First-principles data

compound; space group; theory; result
chalcopyrite InCuS2; #122; r²SCAN+D4; unit cell volume (Z = 4) 335.4 Å³
Ti3GeO8; #21; r²SCAN+U+rVV10; unit-cell volume (24 atoms) 267.6 Å³
VOF; #14; r²SCAN+U; volume of the conventional unit cell (Z = 4) 131.4 Å³
ReRb2CsO4; #121; MACE-MPA-0 (machine-learned potential); "volume of the conventional unit cell 356.6 Å³; number of atoms in the cell 16"
SrCu2Te2; P-3m1; r2SCAN; cell volume (Z = 1) 127.8 Å³
CoCdO2; #115; MACE-MPA-0 (machine-learned potential); unit-cell volume (4 atoms) 57.69 Å³
La2GeSiO7; #8; PBEsol; "cell volume V (Z = 2) 332.4 Å³; volume per atom 15.11 Å³"
zircon-type VTmO4; -; MACE-MPA-0 (machine-learned potential); volume of the conventional unit cell (24 atoms) 322.5 Å³
Ga2NbSn3N2; #156; HISS; volume of the conventional unit cell (Z = 1) 153.8 Å³
SnSe2; #194; r²SCAN+D3(BJ); "unit-cell volume 149.4 Å³; number of atoms in the cell 6"
TaTiZr2Si4; #25; PBEsol; "unit cell volume (8 atoms) 131.4 Å³; volume per atom 16.42 Å³"
HgGeMoBr6; #2; r²SCAN+rVV10; "cell volume V 1679 Å³; number of atoms in the cell 54"